{"compound": "Ca3CuIn3Sn2", "space_group": "P-62m", "method": "r²SCAN", "volume [Å³/atom]": 25}
{"compound": "monoclinic La4As2N2Se", "space_group": "C2/m", "method": "r2SCAN+rVV10", "interband ε2 (0.5 eV)": 0.79, "interband ε2 (0.75 eV)": 1.7, "interband ε2 (1 eV)": 1.7, "interband ε2 (1.25 eV)": 1.8, "interband ε2 (1.5 eV)": 1.6, "interband ε2 (2 eV)": 2.7}
{"compound": "orthorhombic MoAl2", "space_group": "Cmcm", "method": "r²SCAN", "colour CIELAB (L*)": 73, "colour CIELAB (a*)": -1, "colour CIELAB (b*)": -4, "colour CIELAB (C*)": 4}
{"compound": "tetragonal PrBi2O4I", "space_group": "P4/mmm", "system": "T = 600 K", "method": "r²SCAN", "lattice thermal conductivity (a) [W/(m K)]": 3.2, "lattice thermal conductivity (b) [W/(m K)]": 3.2, "lattice thermal conductivity (c) [W/(m K)]": 0.68}